Simulation summary

Pr2Sm3Sn4 in P21/c by r2SCAN => unit cell volume (18 atoms) 552.1 Å³
PbZnPF in P4/nmm, no. 129 by PBEsol => volume of the unit cell (Z = 2) 141.8 Å³, volume per atom 17.73 Å³
AgS2 in Pa-3, no. 205 by PET-OMAD-S (machine-learned potential) => unit-cell volume (Z = 4) 227.1 Å³, volume per atom 18.93 Å³
SrPtAl2Ge in I4mm, no. 107 by r2SCAN => cell volume V (Z = 2) 201.4 Å³
Li2TiV2O6 in C2/m, no. 12 by r²SCAN+U => conventional cell volume (22 atoms) 217.8 Å³
Nb2Co2GaBi in I-42d by r2SCAN => cell volume (Z = 4) 406.5 Å³
Pd4GeSb in Pnma, no. 62 by r2SCAN => cell volume V (Z = 4) 391.9 Å³, volume per atom 16.33 Å³
Sc4N in Cmce by SevenNet-0 (machine-learned potential) (remark: doubtful: it relaxed to a cell whose proportions differ from the given one's by over 8%) => unit cell volume 388.8 Å³, number of formula units Z 4
ordered Ta0.5Nb0.5C in C2/m, no. 12 by r2SCAN => conventional cell volume 268.8 Å³, number of atoms in the cell 24
Mg3Zn3S2Te3Se in Cm by PBEsol => unit cell volume 622.8 Å³, number of formula units Z 2
Sn2CoN2 in I4/mmm, no. 139 by PBEsol => unit cell volume 138.5 Å³, number of formula units Z 2, volume per atom 13.85 Å³
Cu2Ga2O5 in P-1, no. 2 by r2SCAN => unit cell volume 752.4 Å³, number of atoms in the cell 72, volume per atom 10.45 Å³
Mg2SiO4 in P-3m1 by PET-OMat-S+D3(BJ) (machine-learned potential) => conventional cell volume 146.6 Å³, number of formula units Z 2
Ge4STe3 in Pm, no. 6 by r²SCAN+rVV10 => cell volume V 209.0 Å³, number of formula units Z 1
Ag2FeSnS4 in Fmm2 by HSE06 => cell volume (32 atoms) 747.4 Å³
PbGeP2 in I-42d, no. 122 by MS0 => unit cell volume 384.2 Å³, number of formula units Z 4
ZrSi5C4Ge2 in P3m1 by PBEsol => cell volume (Z = 1) 167.6 Å³, volume per atom 13.97 Å³
Ni2PtSi4 in R-3m, no. 166 by r2SCAN => cell volume (hexagonal axes, Z = 3) 285.0 Å³
Cd3ReO6 in P21/c by r2SCAN => unit cell volume (Z = 2) 249.0 Å³
TiIrZnCu in F-43m by r²SCAN+SOC => conventional cell volume 222.0 Å³, number of atoms in the cell 16, volume per atom 13.87 Å³
Ba5ZnCd5 in Amm2, no. 38 by PBEsol => conventional cell volume (Z = 2) 734.2 Å³
Ba4MgCdBi4 in Cm by r2SCAN => unit-cell volume 809.6 Å³, number of formula units Z 2
MoN in P-62m, no. 189 by PW91 => unit cell volume 65.96 Å³, number of formula units Z 3
Cd4Te3S in P-43m, no. 215 by PBEsol => unit-cell volume 253.3 Å³, number of formula units Z 1
CuIn in Imma, no. 74 by PBEsol => unit cell volume 136.8 Å³, number of atoms in the cell 8
Hf3VAl2C2 in P3m1, no. 156 by PBEsol => unit cell volume 120.8 Å³, number of atoms in the cell 8, volume per atom 15.11 Å³
Hf2SnSe6 in R-3, no. 148 by rev-vdW-DF2 => unit cell volume (hexagonal axes) 691.7 Å³, number of formula units Z 3
Al2BiSbTe4 in P2/m by AM05 => cell volume 216.8 Å³, number of formula units Z 1, volume per atom 27.10 Å³
Ti4Au3 in I4/mmm, no. 139 by GAM => unit cell volume (Z = 2) 245.3 Å³, volume per atom 17.52 Å³
LiZrPtGa in F-43m by rSCAN => cell volume V (Z = 4) 250.9 Å³
defect chalcopyrite ZnIn2Te4 by r²SCAN+D3 => unit-cell volume (Z = 2) 468.7 Å³
ordered Sn0.125Si0.875 in Pm, no. 6 by LDA => conventional cell volume (8 atoms) 167.8 Å³, volume per atom 20.97 Å³